rhombohedral PtK$_4$P$_2$ (R$\bar{3}$m) | PET-OMat-S (machine-learned potential) | unit-cell volume (hexagonal axes, Z = 3) 727.0 Å³
tetragonal Sb$_2$AlP$_3$ (I$\bar{4}$m2) | DFT (PBEsol) | unit cell volume (Z = 2) 297.6 Å³
Ni4FeDy (P-6m2) | PET-OMat-S (machine-learned potential) | cell volume V (Z = 1) 82.37 Å³
monoclinic OsLi$_3$O$_4$ (P2/c) | r2SCAN meta-GGA | unit cell volume 144.3 Å³ | number of formula units Z 2
LiTi2VF11 (C2/m) | PBE+U | cell volume V 380.7 Å³ | number of atoms in the cell 30
tetragonal RhV (P4/mmm) | DFT (PBEsol) | volume of the unit cell (Z = 1) 26.37 Å³
triclinic YLa$_3$S$_8$ (P1) | PET-OMat-S (machine-learned potential) | unit cell volume (Z = 1) 308.8 Å³
tetragonal Hf$_2$LaNaO$_6$ (I$\bar{4}$2m) | PET-OMat-S (machine-learned potential) | volume of the conventional unit cell 269.4 Å³ | number of formula units Z 2
cubic GaTi$_3$ (Pm$\bar{3}$m) | DFT-LDA | conventional cell volume (4 atoms) 60.28 Å³ | volume per atom 15.07 Å³
NaMgBi (P4/nmm) | r2SCAN+rVV10 | unit cell volume 170.6 Å³ | number of formula units Z 2
orthorhombic BaCl$_2$O$_6$ (Fdd2) | r2SCAN meta-GGA | unit cell volume (72 atoms) 1222 Å³
cubic CaLi$_2$Si (F$\bar{4}$3m) | SCAN | unit cell volume 317.9 Å³ | number of atoms in the cell 16 | volume per atom 19.87 Å³
monoclinic C$_{11}$H$_{14}$BrNO$_3$ (P2$_1$) | r2SCAN+rVV10 | cell volume V 583.2 Å³ | number of atoms in the cell 60
beta-MnB | r2SCAN meta-GGA | unit cell volume 66.66 Å³ | number of atoms in the cell 8
Ba2MnCoO6 (P4/mmm) | DFT (PBE) | unit cell volume (10 atoms) 124.3 Å³
MgHfIr2 (Fm-3m) | DFT (PBEsol) | volume of the unit cell 251.8 Å³ | number of formula units Z 4
cubic TlCl (Fm$\bar{3}$m) | HSE06 hybrid DFT | unit cell volume (8 atoms) 276.2 Å³
Ga2AlPSb2 (I-4m2) | DFT-LDA | cell volume (Z = 2) 242.7 Å³
FeAl2O4 (Fd-3m) | B3LYP | unit cell volume 549.9 Å³ | number of formula units Z 8 | volume per atom 9.820 Å³
Sc2SiBr2 (C2/m) | r2SCAN+D3(BJ) | unit cell volume (Z = 2) 242.6 Å³
monoclinic CaK$_2$P$_2$O$_6$ (C2/m) | r2SCAN meta-GGA | unit cell volume (Z = 2) 325.2 Å³
orthorhombic InBNP (Pmc2$_1$) | r2SCAN meta-GGA | cell volume V 110.5 Å³ | number of atoms in the cell 8
monoclinic Re$_2$Ac$_3$O$_{10}$ (C2/m) | r2SCAN meta-GGA | conventional cell volume (Z = 2) 426.6 Å³
MgMnSi2N4 (Pc) | DFT (PBE) | volume of the conventional unit cell (Z = 2) 173.3 Å³
CdMnTe2 (P4/mmm) | DFT-LDA (remark: not the ground state) | conventional cell volume (4 atoms) 99.41 Å³
cubic TlCsF$_3$ (Fm$\bar{3}$m) | PET-OMAD-S (machine-learned potential) | conventional cell volume 865.5 Å³ | number of formula units Z 8
trigonal Nb$_2$TaSi$_3$C$_6$ (P3m1) | rMS-RPBEl | volume of the conventional unit cell (Z = 1) 147.8 Å³ | volume per atom 12.32 Å³
monoclinic NbTa$_4$CrGe$_6$ (P2/m) | HISS | cell volume 210.9 Å³ | number of atoms in the cell 12 | volume per atom 17.57 Å³
trigonal Zr$_5$S$_9$Se (P3m1) | MACE-MPA-0+D3(BJ) (machine-learned potential) | unit cell volume (15 atoms) 335.3 Å³
D022 Al$_3$V | r2SCAN meta-GGA | unit cell volume (8 atoms) 115.5 Å³
monoclinic CuMg$_7$O$_8$ (P2/m) | DFT (PBE) | volume of the conventional unit cell 154.0 Å³ | number of atoms in the cell 16 | volume per atom 9.623 Å³
Cu8Se3O (F-43m) | r2SCAN meta-GGA | unit cell volume 980.8 Å³ | number of atoms in the cell 48